Calculated properties

Compound	Symmetry	System	Method	Result	experiment
CoMnPdF6	P312, No. 149	double counting: following, kelvin: 600	PBEsol+DMFT at 600 K, paramagnetic	paramagnet's gap by DMFT 4.7 eV; paramagnet's largest lasting local moment along one axis by DMFT 4.9 μB; largest instantaneous local moment along one axis by DMFT 4.91 μB	-
rock salt germanium(II) selenide	Fm-3m, No. 225	-	r2SCAN with spin-orbit coupling	inversion energy by r2SCAN (negative if inverted) -0.09 eV	-
MnF2 (manganous fluoride)	I4/mcm, No. 140	-	GGA-PBE	density 4.26 g/cm³; energy above competing phases 68 meV/atom; cohesive energy 4.34 eV/atom	MnF2 (P42/mnm): density = 3.98 g/cm³ (single crystal), cohesive energy = 294.8 kcal/mol
ScRe4Si2	P42/mnm, No. 136	-	GGA-PBEsol	density 13.10 g/cm³; states at Fermi level 0.50 per eV per atom	-